{"compound": "BaInO6I", "space_group": "P312", "method": "HSE06 hybrid DFT", "calculated E_g (direct) [eV]": 4.267}
{"compound": "YAl3N4", "space_group": "Cm, No. 8", "method": "r2SCAN meta-GGA", "hole polaron binding energy (Fröhlich model) [meV]": 240, "binding energy E_b of the Frohlich electron polaron [meV]": 62}
{"compound": "eldfellite-type NaV(SO4)2", "method": "r2SCAN+U", "stiffness matrix element C46 [GPa]": -6.0}
{"compound": "CaGaN", "space_group": "P4/nmm", "method": "HSE06 + SOC", "Seebeck coefficient at zero doping and T = 300 K [μV/K]": -3, "Seebeck coefficient at zero doping and T = 600 K [μV/K]": -8, "Seebeck coefficient at zero doping and T = 900 K [μV/K]": -12}
{"compound": "Ba(SCN)2", "space_group": "C2/c, No. 15", "system": "(11-1) face, S termination above C", "method": "r2SCAN meta-GGA", "specific surface energy [J/m²]": 0.2}
{"compound": "FeRh4ZnCd2", "space_group": "P4/mmm, No. 123", "method": "rVV10", "remark": "not the ground state", "total magnetic moment per atom [μB per atom]": 0.6}
{"compound": "LaPt2Ag2", "space_group": "I4/mmm, No. 139", "method": "r2SCAN meta-GGA", "absorption cross section per unit volume of a small sphere in water from 400 to 700 nm [μm²/μm³]": 16, "absorption cross section per unit volume of a small sphere in water from 700 to 1350 nm [μm²/μm³]": 7.1}
{"compound": "Ta5FeRu4", "space_group": "P4/mmm", "method": "r2SCAN meta-GGA", "Ta 5d PDOS per atom integrated over occupied states": 3.8, "mean energy of the filled tantalum 5d states measured from the Fermi level [eV]": -3.34, "Fe 3d PDOS per atom integrated over occupied states": 6.8, "mean energy of the filled iron 3d states measured from the Fermi level [eV]": -2.42, "Ru 4d PDOS per atom integrated over occupied states": 7.3, "mean energy of the filled ruthenium 4d states measured from the Fermi level [eV]": -3.52}
{"compound": "Na2PdH6", "space_group": "Fm-3m, No. 225", "method": "DFT (PBEsol)", "lowest q = 0 optical phonon frequency ν_opt (minus sign if imaginary) [cm-1]": 145.7, "average ε_∞": 3.636, "mean long-wavelength refractive index": 1.907, "birefringence n_∥ − n_⊥ relative to the optic axis": 0.000}
{"compound": "HfSnGeSiO8", "space_group": "Imm2, No. 44", "method": "LAK", "electron effective mass m* [m_e]": 0.33}
{"compound": "Cmcm ZrSi(001)/Pnma Ca2Si(001) interface", "method": "r2SCAN+rVV10", "shortest interfacial contact distance [Å]": 2.40, "interfacial dipole energy [eV]": 1.08}
{"compound": "hexagonal GeSb2Te4", "space_group": "R-3m", "system": "holes", "method": "r2SCAN + SOC", "remark": "The undoped crystal's own electrons and holes change the coefficient by 10 μV/K or more up to 10¹⁸ per cm³ at 300 K, up to 10¹⁹ at 600 K and up to 10²⁰ at 900 K, and the second set's often at heavier doping and lower temperature too. Those values hang on the gap, and on giving electrons and holes the same relaxation time. r2SCAN usually makes a gap too narrow. HSE06 gives these bands a gap of 0.21 eV", "S (300 K, doping 1e+18 cm⁻³) [μV/K]": 167, "S (300 K, doping 1e+19 cm⁻³) [μV/K]": 145, "S (300 K, doping 1e+20 cm⁻³) [μV/K]": 113, "S (300 K, doping 1e+21 cm⁻³) [μV/K]": 33}